Rb3CoAg2H9 (space group R-3m) was studied in r²SCAN, where its electrons per atom (filled shells, H 1s) equals 1.4 and its band centre from the Fermi level (filled shells, H 1s) equals -3.52 eV.

AuPAs (space group P3m1) was studied in LDA, where its formation energy equals 0.06 eV per atom.

C8H11BF4N6O2 (space group P-1) was studied in r²SCAN+rVV10, where its energy above hull equals 88 meV/atom, its cohesive energy equals 4.90 eV/atom and its density equals 1.81 g/cm³.

Within HSE06 with spin-orbit coupling, AuSbSe (space group Pca21) is found to have a theoretical band gap of 0.68 eV.

NaMg2(SeO3)2(OH) (space group Pnma) was studied in r²SCAN, where its electron Frohlich coupling equals 4.09, its electron polaron binding equals 286 meV and its mean longitudinal polar phonon equals 66 meV.

triple perovskite Ba3CoTa2O9 was studied in r²SCAN+U shifted to the HSE06 gap, where its refractive index at 589 nm (across c) equals 2.15 and its refractive index at 589 nm (along c) equals 2.14.

CaO2 (space group Cmcm) (+3% biaxial strain in the (001) plane) was studied in r²SCAN, where its lowest optical phonon at the zone centre (negative if imaginary) equals 48.11 cm⁻¹.

Within HSE06, BaSrAg2Se2F2 (space group P4mm) is found to have a theoretical band gap of 2.13 eV.

Within r²SCAN, ScNi2Zn2 (space group C2/m) is found to have a quadrupole coupling size (Ni) of 6.29 MHz, a highest NQR line (Ni) of 3.21 MHz, a field gradient Vzz (Zn) of 3.34 ×10²¹ V/m², a field gradient's asymmetry (Zn) of 0.62, a quadrupole coupling size (Zn) of 9.87 MHz and a highest NQR line (Zn) of 2.78 MHz.

Ba2RuOF6 (space group Cc) was studied in r²SCAN shifted to the HSE06 gap (remark: The value of electronic_permittivity lies beyond what a crystal can have, so it's doubtful), where its electronic permittivity equals 82.2, its birefringence at long wavelengths equals 13.819, its birefringence at 589 nm equals 1.625, its onset of direct absorption at 1 per μm equals 0.36 eV and its theoretical onset above band gap equals 0.00 eV.

Within r²SCAN, SrPbBr2F2 (space group P4mm) is found to have an energy above hull of 30 meV/atom, a cohesive energy of 4.13 eV/atom, a density of 6.13 g/cm³ and a formation energy with spin-orbit coupling of -2.565 eV/atom.

Ag8P (space group I4/mmm) was studied in r²SCAN, where its electrons per atom (filled shells, Ag 4d) equals 9.9, its band centre from the Fermi level (filled shells, Ag 4d) equals -4.72 eV, its electrons per atom (filled shells, P 3p) equals 4.1 and its band centre from the Fermi level (filled shells, P 3p) equals -3.23 eV.

Free holes in BaAl2Te2Se2 (space group Cccm) was studied in HSE06 with spin–orbit coupling, where its highest power factor over relaxation time (300 K) equals 7.0 ×10¹⁰ W/(m K² s), its highest power factor over relaxation time (600 K) equals 16 ×10¹⁰ W/(m K² s) and its highest power factor over relaxation time (900 K) equals 24 ×10¹⁰ W/(m K² s).

Within r²SCAN, BaBiMgF7 (space group P21/c) is found to have a mean Bader basin volume (Ba) of 24.1 Å³, a mean Bader basin volume (Bi) of 16.4 Å³, a mean Bader basin volume (Mg) of 4.5 Å³ and a mean Bader basin volume (F) of 14.5 Å³.

Within r²SCAN, HfFeSn (space group P-62m) (remark: metallic, and in good metals electrons carry most of the heat) is found to have a bulk over shear modulus of 1.83, a longitudinal sound speed of 4.41 km/s, a transverse sound speed of 2.48 km/s, a mean sound speed of 2.76 km/s, a Debye temperature of 315 K and a minimum lattice thermal conductivity of 0.77 W/(m K).

Within r²SCAN+rVV10 with HSE06 band edges, substitutional Sb on the Se site in AsSe2 (space group C2) (4c (0.03, 0.28, 0.93)) is found to have a transition level above valence band (+1/0) of 0.45 eV, a transition level below conduction band (+1/0) of 1.32 eV, a transition level above valence band (0/-1) of 0.69 eV and a transition level below conduction band (0/-1) of 1.08 eV.

A (100) slab of K2SrO2 (space group Pbcn) was studied in band alignment in G0W0 (on r²SCAN's bands), where its surface ionisation energy by G0W0 at the most stable face equals 4.34 eV and its surface electron affinity by G0W0 equals 0.38 eV.

Within r²SCAN+U, Sr2AcUO6 (space group P21/c) is found to have an electron density of states mass of 3.1 m_e, an effective density of conduction states at 300 K of 1.4e+20 per cm³, a distance to the next conduction band of its spin of 0.00 eV, a distance to the conduction bottom of the other spin of 0.17 eV, a hole density of states mass of 27 m_e and an effective density of valence states at 300 K of 3.5e+21 per cm³.

Within MACE-MPA-0 (machine-learned potential), ZnCdGeSiAs4 (space group I-4) is found to have a formation energy of -0.10 eV per atom.

Hf3Co2Cu3 (space group P-62m) was studied in r²SCAN, where its bulk modulus equals 142 GPa.

Within r²SCAN, HfCrIr2 (space group P4/mmm) is found to have a field gradient's asymmetry (Hf) of 0.00, a field gradient Vzz (Cr) of -1.59 ×10²¹ V/m² and a field gradient's asymmetry (Cr) of 0.00.

Within HSE06, C8H10I2 (space group C2/c) is found to have a theoretical band gap of 4.37 eV.

Within r²SCAN, a (011) slab of LiYW2O8 (space group P2/c) (outermost layer half a plane of Li2O2, subsurface O) is found to have an outer atoms move out from slab middle (O) of 0.04 Å and an outer atoms move out from slab middle (Li) of -0.15 Å.

SrLaCrO4 (space group I4mm) was studied in r²SCAN+U and HSE06, where its highest polar longitudinal frequency equals 744 cm-1.

Within r²SCAN with HSE06 band edges, In on the Cu site in Cu2InGaO4 (space group P-3m1) (remark: further charges may be stable) is found to have a zero phonon line (electron capture at charge +2) of 1.21 eV, a relaxation energy (electron capture at charge +2) of 0.28 eV, a mean phonon energy (electron capture at charge +2) of 63 meV, a lower bound on the Huang Rhys factor (electron capture at charge +2) of 4.4 and an emission peak if radiative (electron capture at charge +2) of 0.92 eV.

AcZrAsO2 (space group Cmcm) was studied in r²SCAN, where its states at the Fermi level equals 0.010 per eV per atom.

La2MgTiO6 (space group P21/c) (at 600 K) was studied in r²SCAN, where its frequency below which heat is carried in 100 nm grains (50%) equals 65 cm-1 and its frequency below which heat is carried in 100 nm grains (90%) equals 361 cm-1.

MnVBr4 (space group P2/m) was studied in r²SCAN+U+rVV10, where its mean spins with what they induce (Mn) equals 5 μB and its mean spins with what they induce (V) equals 3 μB.

LaNiF5 (space group C2/c) was studied in r²SCAN+U, where its mean electron effective mass equals 29.00 electron masses.

Experiment gives AgInSnSe4 (tetragonal) a band gap of 0.94 eV. AgInSnSe4 (space group I-4) was studied in r²SCAN+rVV10, where its theoretical band gap equals 1.03 eV.

Within r²SCAN+rVV10, C15H9N (space group Fdd2) is found to have a shear modulus of 6.8 GPa, a Young's modulus of 17.8 GPa, a Poisson ratio of 0.31, a density of 1.35 g/cm³, a hydrostatic bulk modulus of 10.8 GPa and a universal anisotropy index of 18.

c-BN (001) covered by TiCr2 was studied in r²SCAN, where its interface energy equals 3.34 J/m².